vdW-DF-cx predicts that La₃AlO (space group P4/mmm, #123) has a unit cell volume of 121.7 Å³, a number of atoms in the cell of 5 and a volume per atom of 24.33 Å³. r2SCAN+rVV10 gives Nb₅S₈ (space group P312, #149) a unit cell volume of 721.1 Å³ and a number of formula units Z of 3. r2SCAN+U predicts that SrCaCrNbO6 (space group Pc) has a unit cell volume (20 atoms) of 238.0 Å³. r²SCAN gives ZrNb₅C₄ (space group C2/m, #12) a unit cell volume of 270.0 Å³ and a number of atoms in the cell of 20. r2SCAN+rVV10 predicts that K₂IrBr₂Cl₄ (space group I4/mmm, #139) has a unit cell volume (18 atoms) of 471.1 Å³ and a volume per atom of 26.17 Å³. vdW-DF2 predicts that AgAlTe2 (space group I-42d) has a unit cell volume of 546.2 Å³ and a number of atoms in the cell of 16. GGA-PBEsol predicts that MgAl₂Si₂ (space group P-3m1, #164) has a cell volume (5 atoms) of 94.15 Å³ and a volume per atom of 18.83 Å³. GGA-PBEsol gives GaAlSb₂ (space group Pmc2₁, #26) a cell volume of 231.5 Å³ and a number of atoms in the cell of 8. LDA predicts that In₅AlGa₂Te₈ (space group C2, #5) has a unit cell volume of 904.7 Å³, a number of formula units Z of 2 and a volume per atom of 28.27 Å³. HSE predicts that Ca₂AlBiO₆ (space group P2₁/c, #14) has a unit cell volume of 232.9 Å³ and a number of atoms in the cell of 20. r2SCAN+SOC predicts that TiW₂Ru₅Al₂ (space group P4/mmm, #123) has a unit cell volume (10 atoms) of 141.1 Å³. LDA gives Cd₃HgSe₂Te₂ (space group P3m1, #156) a volume of the unit cell of 245.0 Å³ and a number of atoms in the cell of 8.